First-principles data

crystal, symmetry, functional, result
Au6SiSr2Zn, #166, r²SCAN, density of states at the Fermi energy including spin-orbit interaction 0.36 per eV per atom
TiAgAl2, Fm-3m, N12, lowest zone-centre optic mode frequency (negative when imaginary) 153.9 cm^-1